Simulation summary

* Pd₄Ge (Cmmm, No. 65): DFT (PBEsol) volume of the unit cell 154.7 Å³, number of formula units Z 2
* Zr₃TaN (Pm3̄m, No. 221): r2SCAN meta-GGA volume of the unit cell (Z = 1) 90.81 Å³, volume per atom 18.16 Å³
* Co₂PtNiSi₄ (Pm, No. 6): MACE-MPA-0 (machine-learned potential) volume of the unit cell (Z = 1) 101.6 Å³
* Ge (P6₃/mmc, No. 194): DFT (PBEsol) volume of the unit cell (4 atoms) 73.87 Å³